Simulation summary

Ir₃K₂O₉ (#197) | DFT-r2SCAN | Ir 5d contribution to N(EF) in states per eV per Ir atom 0.54 | O 2p contribution to N(EF) in states per eV per O atom 0.17
PtS (#84) | DFT-r2SCAN | hole Fröhlich mass 0.96 m₀ | Frohlich mass (electron) 0.72 m₀
PaMnKO₅ (#15) | r2SCAN+U | Mn quadrupolar coupling magnitude 13.5 MHz | Mn NQR frequency ν_NQR (highest line) 3.85 MHz
Fe₅V (#123) | DFT-r2SCAN | main component Vzz of the EFG tensor at V 0.57 ×10²¹ V/m² | V quadrupolar asymmetry parameter ηQ 0.00 | V quadrupolar coupling magnitude 0.711 MHz | V NQR frequency ν_NQR (highest line) 0.152 MHz
BaV₂O₄(SeO₃)₂·H₂O (#14) | DFT-r2SCAN | electron effective mass along b 0.63 m₀ | electron mass parallel to the a-axis 25 m₀
rhombohedral TiBaO₃ (#160), Nb-on-Ti substitution | DD-RSH-CAM (remark: further charges may be stable) | E(+1/0) - E_VBM 3.53 eV
NiC₄N₆ (#136), Ga-on-Ni substitution, 1 in 4 | DFT-HSE06 | calculated largest gap near EF 3.080 eV | calculated gap between the highest occupied and lowest unoccupied levels 0.000 eV | M_tot per cell 5 μB | maximum atom-resolved spin moment 1.705 μB
PdAs₄ (#14) | DFT-r2SCAN | dip position in the reflection spectrum 620 nm | reflectivity at the dip 41 %